Computed values

With r2SCAN+rVV10, we obtain for PdHf2 (space group I4/mmm) a conventional cell volume (Z = 2) of 114.0 Å³.
Calculations on ScLa3O6 (space group R-3) with DFT (r2SCAN) yield a unit cell volume (hexagonal axes, 60 atoms) of 989.4 Å³.
With r2SCAN+rVV10, we obtain for SnAuF9 (space group P-3) a cell volume (Z = 2) of 278.5 Å³.
Calculations on Zn3Mg2Te2O3 (space group P1) with DFT (r2SCAN) yield a volume of the unit cell (10 atoms) of 173.5 Å³.
Calculations on ZrTiPb2O6 (space group Amm2) with MACE-MPA-0 (machine-learned potential) (remark: doubtful: it relaxed to a cell whose proportions differ from the given one's by over 8%) yield a unit cell volume of 297.6 Å³, a number of formula units Z of 2 and a volume per atom of 14.88 Å³.
Calculations on Co2Al2Sn (space group P-3m1) with DFT (r2SCAN) yield a volume of the unit cell of 73.46 Å³ and a number of atoms in the cell of 5.
With PET-MAD-S 1.6 (machine-learned potential), we obtain for Ag5Pt3 (space group Cmmm) a unit-cell volume of 262.9 Å³, a number of atoms in the cell of 16 and a volume per atom of 16.43 Å³.
Calculations on SnMgTh (space group I4/mmm) with DFT (r2SCAN) yield a volume of the unit cell (Z = 4) of 326.3 Å³.
With DFT (r2SCAN), we obtain for ordered Sn0.2Si0.8C (space group Imm2) a conventional cell volume of 226.1 Å³ and a number of atoms in the cell of 20.
With revTPSS, we obtain for PtCo (space group Pm-3m) a unit cell volume of 26.39 Å³, a number of formula units Z of 1 and a volume per atom of 13.19 Å³.
With RPBE+D3, we obtain for tin dioxide (space group P3_221) a cell volume of 156.5 Å³, a number of atoms in the cell of 9 and a volume per atom of 17.39 Å³.
With SevenNet-0+D3(BJ) (machine-learned potential), we obtain for ordered CdS0.5Te0.5 (space group Pmc2_1) a cell volume (8 atoms) of 235.8 Å³.
Calculations on SrO (space group Pm-3m) with PET-OMAD-S (machine-learned potential) yield a volume of the unit cell (2 atoms) of 29.22 Å³ and a volume per atom of 14.61 Å³.
With DFT (r2SCAN), we obtain for Ni3Tl2S4 (space group Fmmm) a volume of the unit cell of 747.7 Å³ and a number of formula units Z of 4.
With rev-vdW-DF2, we obtain for Ga3Al2InTe3Se3 (space group Cm) a cell volume (Z = 2) of 693.1 Å³ and a volume per atom of 28.88 Å³.
Calculations on SnNi5Ce (space group P6_3/mmc) with DFT (r2SCAN) yield a cell volume (28 atoms) of 397.3 Å³.